Computed values

Task: estimate the rVV10 result for an atomically thin sheet of monoclinic TiNiSnS$_3$ (titanium nickel tin sulfide) in P2$_1$/m (number of layers: 3).
Answer: cleavage energy 0.78 J/m²

Q: What does MACE-MPA-0+D3(BJ) (machine-learned potential) give for an atomically thin sheet of monoclinic As$_2$S$_2$Se in P2$_1$/c (number of layers: 2)?
A: The cleavage energy is 0.43 J/m².

Q: What does LDA give for an atomically thin sheet of trigonal Mg$_2$Ga$_2$S$_5$ (magnesium gallium sulfide) in P$\bar{3}$m1 (number of layers: 2)?
A: The cleavage energy is 0.14 J/m².

Task: estimate the r2SCAN+D3(BJ) result for an atomically thin sheet of monoclinic ordered Hf$_{0.6}$Zr$_{0.4}$SSe in Cm (1-layer-thick film).
Answer: cleavage energy 0.33 J/m²

Q: What does r2SCAN+D4 give for an atomically thin sheet of rhombohedral InBi$_2$Te$_4$ (indium bismuth telluride) in R$\bar{3}$m (1-layer-thick film)?
A: The cleavage energy is 0.28 J/m².

Q: What does r2SCAN+D3(BJ) give for an atomically thin sheet of monoclinic TaWS$_3$Se in Pm (number of layers: 3)?
A: The cleavage energy is 0.50 J/m².

Q: What does r2SCAN+D4 give for an atomically thin sheet of monoclinic CuAsF$_5$ in C2/c (1-layer-thick film) (remark: not the ground state)?
A: The cleavage energy is 0.28 J/m².

Task: estimate the LDA result for an atomically thin sheet of rhombohedral Te$_2$As$_2$S in R$\bar{3}$m (number of layers: 2).
Answer: cleavage energy 0.23 J/m²

Task: estimate the r2SCAN+D3(BJ) result for a sheet of Hf2ZrS4Te2 in C2/m (2 layers).
Answer: cleavage energy 0.32 J/m²

Q: What does rVV10 give for an atomically thin sheet of tetragonal YBiO$_2$I$_2$ in P4mm (number of layers: 3)?
A: The cleavage energy is 0.35 J/m².

Task: estimate the r2SCAN+D3(BJ) result for an atomically thin sheet of rhombohedral ZrSHBr in R3m (1-layer-thick film).
Answer: cleavage energy 0.40 J/m²

Task: estimate the r2SCAN+rVV10 result for an atomically thin sheet of monoclinic Hf$_2$TiS$_5$Se in Cm (1-layer-thick film).
Answer: cleavage energy 0.30 J/m²

Task: estimate the r2SCAN+D3(BJ) result for a sheet of NbMoS4 in Pmmn (1 layer).
Answer: cleavage energy 0.47 J/m²

Q: What does LDA give for a sheet of Ta2NiS4 in P-3m1 (1 layer)?
A: The cleavage energy is 0.23 J/m².

Task: estimate the rVV10 result for a sheet of PtTeSe4 in P-1 (3 layers).
Answer: cleavage energy 0.48 J/m²

Task: estimate the rVV10 result for an atomically thin sheet of rhombohedral PbBi$_2$S$_4$ (lead bismuth sulfide) in R$\bar{3}$m (number of layers: 2).
Answer: cleavage energy 0.38 J/m²